First-principles data

formula & symmetry & measured & method & remark & result \\
\hline
Ba2CuHgO4 & P4/mmm & - & HSE06 & - & sizes of the largest moments within atomic spheres (Cu) 0.66 μB \\
Na2CoGeO4 & Pc, #7 & Na2CoGeO4 (phase not stated): ordered moment = 3 μB (for Co, 1.2 K) & HSE06 & - & sizes of the largest moments within atomic spheres (Co) 2.51 μB \\
ErCrO4 & I41/a & - & HSE06 & 4f moments left out & sizes of the largest moments within atomic spheres (Cr) 0.80 μB \\
Ac2NiOsO8 & P-1, #2 & - & HSE06 & - & sizes of the largest moments within atomic spheres (Ni) 1.55 μB \\
V3O4F2 & Pc, #7 & - & HSE06 & - & sizes of the largest moments within atomic spheres (V) 1.56 μB \\
W3O6(P2O7) & P2_1/m, #11 & - & HSE06 & - & sizes of the largest moments within atomic spheres (W) 0.60 μB \\
Ca5AgO6 & C2/m, #12 & - & HSE06 & - & sizes of the largest moments within atomic spheres (Ag) 0.41 μB; sizes of the largest moments within atomic spheres (O) 0.16 μB \\
La4PtBr5 & P-1, #2 & - & HSE06 & - & sizes of the largest moments within atomic spheres (La) 0.21 μB \\
Sc3IBr7 & Cm, #8 & - & HSE06 & - & sizes of the largest moments within atomic spheres (Sc) 0.23 μB \\
TaNb4S8 & P6_3/mmc, #194 & - & HSE06 & - & sizes of the largest moments within atomic spheres (Ta) 0.53 μB \\
NiCoO3 & P-1, #2 & - & HSE06 & - & sizes of the largest moments within atomic spheres (Ni) 1.65 μB; sizes of the largest moments within atomic spheres (Co) 0.91 μB \\
RbMnP3O9 & Pnma, #62 & - & HSE06 & - & sizes of the largest moments within atomic spheres (Mn) 4.27 μB \\